Computed values

tetragonal Cs2AlF5 (dicesium pentafluoroaluminate) [P4/mmm] was studied in HSE06, where its volume of the conventional unit cell equals 169.8 Å³, its number of formula units Z equals 1 and its volume per atom equals 21.22 Å³.
Within HSE06, hexagonal Ca2PtCuAs2 [P-6m2] is found to have a unit cell volume of 126.2 Å³ and a number of formula units Z of 1.
Within HISS, orthorhombic Hf4Zr2InBi2 [Amm2] is found to have a unit cell volume (Z = 2) of 413.2 Å³ and a volume per atom of 22.95 Å³.
Within r2SCAN+D3(BJ), SiS2-type beryllium dichloride is found to have a unit cell volume (12 atoms) of 259.1 Å³.
Within r²SCAN, WC-type niobium(III) nitride is found to have a conventional cell volume (2 atoms) of 21.72 Å³.
Within rSCAN, tetragonal CsAcF4 [P4/mmm] is found to have a volume of the conventional unit cell of 125.6 Å³ and a number of formula units Z of 1.
Within LDA, orthorhombic BaF2 [Pnma] is found to have a unit-cell volume of 200.9 Å³ and a number of formula units Z of 4.
Cd4ZnTe5 [R3m] was studied in r2SCAN+rVV10, where its unit cell volume (hexagonal axes) equals 999.6 Å³ and its number of formula units Z equals 3.
Within r2SCAN+U, tetragonal MoSb4O12 [I4/mmm] is found to have a cell volume of 427.7 Å³ and a number of formula units Z of 2.
TlIn2F7 [C2/m] was studied in r2SCAN+rVV10, where its unit cell volume equals 589.2 Å³ and its number of atoms in the cell equals 40.
tetragonal Ag2AuTlTiS4 [P-42m] was studied in r²SCAN, where its unit-cell volume equals 230.4 Å³, its number of formula units Z equals 1 and its volume per atom equals 25.60 Å³.
Within MACE-MPA-0+D3(BJ) (machine-learned potential), orthorhombic ZrGe2SiO8 [Cmmm] is found to have a volume of the unit cell (Z = 2) of 238.1 Å³ and a volume per atom of 9.921 Å³.
Within MACE-MPA-0 (machine-learned potential), monoclinic Ru2Co2Al7 [C2/m] (remark: doubtful: it relaxed to a cell whose proportions differ from the given one's by over 8%) is found to have a unit cell volume of 309.8 Å³ and a number of formula units Z of 2.
monoclinic La4Sb3N2 [C2/m] was studied in r2SCAN+rVV10, where its unit cell volume (18 atoms) equals 530.1 Å³.
Within r²SCAN, monoclinic TiMo3N4 [P2/m] is found to have a cell volume of 79.26 Å³, a number of formula units Z of 1 and a volume per atom of 9.908 Å³.
trigonal Zn2Al2Se3Te2 [P-3m1] was studied in r2SCAN+D3(BJ), where its unit cell volume (9 atoms) equals 223.6 Å³.